Calculations on trigonal Ti-Ni-Cu compound Ti$_{3}$Ni$_{2}$Cu (space group P$\bar{3}$m1) with RPA@r2SCAN yield a formation energy of -0.23 eV per atom.
Calculations on Cs3 S6 U1 Y2 (space group C2/m) with DFT-HSE06 yield a computed band gap of 0.77 eV.
Calculations on tetragonal strontium nickel phosphide SrNi$_{2}$P$_{2}$ (space group I4/mmm) with WC yield a density of states within about 0.2 eV of the Fermi level of 0.631 states/eV per atom.
Calculations on tetragonal calcium zirconium vanadium oxide CaZrV$_{2}$O$_{8}$ (space group I$\bar{4}$m2) with DFT-r2SCAN (remark: signs depend on the cell's orientation) yield an ions' part of the Pockels coefficient (r13) of 4.06 pm/V and an ions' part of the Pockels coefficient (r51) of 2.99 pm/V.
With r2SCAN+rVV10, we obtain for monoclinic AgPbBrCl$_{2}$ (space group P2$_{1}$/m) an electron density of states mass of 0.46 m_e, an effective density of conduction states at 300 K of 7.8e+18 per cm³, a distance to the next conduction band of 1.04 eV, a hole mass of 3.1 m_e, a hole density of states mass of 6.9 m_e and an effective density of valence states at 300 K of 4.5e+20 per cm³.
With DFT-r2SCAN, we obtain for tetragonal Sr-Cu-Al compound SrCuAl (space group P4/nmm) a field gradient Vzz (Sr) of 2.77 ×10²¹ V/m², a field gradient's asymmetry (Sr) of 0.00, a quadrupole coupling size (Sr) of 20.4 MHz, a highest NQR line (Sr) of 3.41 MHz, a field gradient Vzz (Cu) of 0.99 ×10²¹ V/m² and a field gradient's asymmetry (Cu) of 0.00.
With DFT-r2SCAN, we obtain for orthorhombic erbium tungsten carbide ErWC$_{2}$ (space group Pnma) a field gradient Vzz (W) of 20.4 ×10²¹ V/m² and a field gradient's asymmetry (W) of 0.42.
Calculations on tetragonal calcium mercury fluoride CaHg$_{4}$F$_{10}$ (space group I4/m) with DFT-r2SCAN yield a nearest neighbours (Ca–F) of 2.36 Å and a nearest neighbours (Hg–F) of 2.40 Å.
Calculations on monoclinic KAc$_{2}$NpO$_{6}$(O$_{2}$) (space group P2/m) with DFT-r2SCAN yield a volume of 16.9 Å³ per atom.
With r2SCAN+U, we obtain for rhombohedral calcium iron rhodium oxide Ca$_{3}$FeRhO$_{6}$ (space group R$\bar{3}$c) (temp. 600 K) a median free path (heat carriers) of 6.1 nm, a median speed (heat carriers) of 3.6 km/s and a median lifetime (heat carriers) of 1.5 ps.
With DFT-r2SCAN, we obtain for Hf2Ru3Ga (space group P4/mmm) a reflectance (450 nm) of 50 %, a reflectance (550 nm) of 48 %, a reflectance (633 nm) of 46 % and a reflectance (650 nm) of 46 %.
Calculations on triclinic Mg$_{3}$Mo$_{2}$O$_{8}$(SeO$_{3}$) (space group P$\bar{1}$) with r2SCAN shifted to the HSE06 gap yield an onset of direct absorption at 1 per μm of 4.19 eV, a computed onset above band gap of 0.15 eV, an onset of direct absorption at 10 per μm of 4.94 eV, a direct absorption at 589 nm of 0.00 per μm and an efficiency of an ideal solar cell 0.5 μm thick by direct absorption of 0.0 %.
With r2SCAN+rVV10, we obtain for 1T-Sc$_{2}$CCl$_{2}$ an electron density of states mass of 2.0 m_e, an effective density of conduction states at 300 K of 7.1e+19 per cm³, a distance to the next conduction band of 2.95 eV, a hole mass of 1.9 m_e, a hole density of states mass of 4.1 m_e and an effective density of valence states at 300 K of 2.1e+20 per cm³.
With DFT-r2SCAN, we obtain for rhombohedral Sr-Ni-Ir-Zn compound SrNiIrZn (space group R3m) a field gradient Vzz (Sr) of -8.92 ×10²¹ V/m², a field gradient's asymmetry (Sr) of 0.00, a quadrupole coupling size (Sr) of 65.8 MHz, a highest NQR line (Sr) of 11.0 MHz, a field gradient Vzz (Ni) of -7.48 ×10²¹ V/m² and a field gradient's asymmetry (Ni) of 0.00.
With DFT-HSE06, we obtain for monoclinic magnesium gold tin oxide MgAu$_{2}$SnO$_{4}$ (space group C2/c) a computed least direct gap of 1.39 eV, a computed band gap with spin-orbit coupling of 1.30 eV, a density of 9.31 g/cm³ and an energy above competing phases of 28 meV/atom.
With DFT-r2SCAN, we obtain for MoMn2Ni9 (space group P4/mmm) a magnetic moment of 0.00 μB per atom.
With r2SCAN+D3(BJ)-ATM, we obtain for a (11$\bar{2}$0)-oriented surface of rhombohedral rhodium aluminum sulfide RhAl$_{3}$S$_{6}$ (space group R$\bar{3}$) (t$_{film}$ = 12.0 Å) a surface ionization energy of 6.56 eV.
With PET-OMAD-S (machine-learned potential), we obtain for orthorhombic Ta-Nb-Pt compound TaNb$_{3}$Pt$_{4}$ (space group Fmm2) a bulk modulus of 232 GPa.
Calculations on rhombohedral Sr$_{4}$Se$_{3}$S (space group R$\bar{3}$m) (temp. 300 K) with r2SCAN+rVV10 yield a cubic forces at classical thermal displacements percent of harmonic of 19, a four phonon percent of heat carrying phonons scattering of 12 and a tunnelling percent of conductivity of 2.
Calculations on rhombohedral GaGeSb (space group R$\bar{3}$m) with r2SCAN+rVV10 yield a nearest neighbours (Ga–Ga) of 2.44 Å, a nearest neighbours (Ge–Ge) of 2.54 Å and a nearest neighbours (Ga–Sb) of 2.61 Å.
With optB86b-vdW, we obtain for zinc-blende HgSe (space group F-43m) a computed band gap of 0.00 eV. As measured, HgSe (F-43m) has a band gap of 0.0 eV (zero-gap material).
With r2SCAN shifted to the HSE06 gap, we obtain for K6InF12 (space group R-3) an onset of direct absorption at 1 per μm of 3.65 eV, a computed onset above band gap of 0.18 eV, an onset of direct absorption at 10 per μm of 5.06 eV, a direct absorption at 589 nm of 0.00 per μm and an efficiency of an ideal solar cell 0.5 μm thick by direct absorption of 0.5 %.
With DFT-r2SCAN, we obtain for recoil-free γ-ray resonance absorption by neptunium-237 in orthorhombic NpBPO (space group Pmc2$_{1}$) an isomer shift against NpAl2 (Np) of 17 mm/s.
With r2SCAN+rVV10, we obtain for trigonal cerium mercury bromide CeHgBr$_{6}$ (space group P$\bar{3}$1m) a hole mass (in the ab plane) of 2.8 m_e and a hole mass (along c) of 3.7 m_e.
Calculations on a (111)-oriented surface of cubic Sc-Ni-Al compound ScNi$_{2}$Al (space group Fm$\bar{3}$m) (Ni termination above Al) with DFT-r2SCAN yield a work function of 4.36 eV.
With r2SCAN+DMFT at 600 K with J = 0.9 eV and a fixed double counting, we obtain for hexagonal manganese aluminum carbide Mn$_{2}$AlC (space group P6$_{3}$/mmc) (j: 0.9, double counting: fixed, bands: r2scan, kelvin: 600) a magnetic ions' share of the states at the poorer edge of the gap by DMFT, taken as 0 if there is no gap or a wide band sets it of 0.00 %.
Calculations on triclinic iron germanide Fe$_{4}$Ge (space group P$\bar{1}$) with DFT-r2SCAN yield a mean Bader charge (Fe) of 0.10 e and a mean Bader charge (Ge) of -0.41 e.
Calculations on B2 RuAl with DFT-r2SCAN yield an interband ε2 (0.5 eV) of 9.5, an interband ε2 (0.75 eV) of 2.9, an interband ε2 (1 eV) of 1.7, an interband ε2 (1.25 eV) of 1.2, an interband ε2 (1.5 eV) of 0.85 and an interband ε2 (2 eV) of 1.9.
With DFT-r2SCAN, we obtain for a (100)-oriented surface of orthorhombic platinum tin selenide PtSnSe (space group Pca2$_{1}$) (SnSe termination above 2 Pt, from the bulk band edges) a surface electron affinity of 4.74 eV.
With PET-OMat-S (machine-learned potential), we obtain for EuNiCu2 (space group R3m) a volume of 18.3 Å³ per atom.
Calculations on orthorhombic Ba-Mg-Zn compound BaMg$_{5}$Zn$_{2}$ (space group Immm) with DFT-r2SCAN yield a colour CIELAB (L*) of 87, a colour CIELAB (a*) of 0.00, a colour CIELAB (b*) of 3 and a colour CIELAB (C*) of 3.
Calculations on a neutral nitrogen-site vacancy (V$_{\mathrm{N}}$) in trigonal Y$_{2}$O$_{2}$(CN$_{2}$) (space group P$\bar{3}$m1) (N-rich limit) with DFT-r2SCAN yield a unrelaxed formation energy of 4.34 eV and a change of net moment of 1 μB.